DFT results

formula & space group & functional & frequency of the highest phonon mode [cm⁻¹] & phonon band center [cm⁻¹] & θD (from mean phonon frequency) [K] & largest phonon band gap [cm⁻¹] & phonon zero-point energy EZP [meV atom⁻¹] & cv at 298 K [J g⁻¹ K⁻¹] \\
\hline
PbSe3 & #11 & r2SCAN+rVV10 & 368 & 109 & 210 & 183 & 20.3 & 0.217 \\